Task: estimate the r²SCAN result for CeAcPa2O8 (I-4m2).
Answer: saturation magnetization 0.068 T